Calculated properties

Crystal; Symmetry; Theory; Result
Ti₆SeO₅; P6̄2m; N12; "volume of the conventional unit cell (Z = 1) 126.5 Å³; volume per atom 10.54 Å³"
rock-salt HfC; Fm3̄m; PBEsol; "cell volume V (Z = 4) 97.65 Å³; volume per atom 12.21 Å³"
rock-salt LaP; Fm-3m; PBE; "unit cell volume 221.9 Å³; number of atoms in the cell 8"
SnSi₂Ge₅; P4̄2m; PET-MAD-S 1.6 (machine-learned potential); "cell volume 188.1 Å³; number of formula units Z 1; volume per atom 23.51 Å³"